Simulation summary

At the r2SCAN+D3 level, amorphous Sb19Ga15Se37Te29 (remark: a learned potential made the glass) shows a ΔEf of -0.244 eV/atom. At the r2SCAN+D3 level, non-crystalline SbTe₄ (remark: a learned potential made the glass) shows a ΔEf of 0.049 eV/atom. According to r2SCAN, a-(SiO₂)₀.₇₆₅(Al₂O₃)₀.₂₃₅ (remark: a learned potential made the glass) has a ΔEf of -2.967 eV/atom. At the r2SCAN+D3 level, amorphous Ge30Se70 (remark: a learned potential made the glass) shows a ΔEf of -0.172 eV/atom.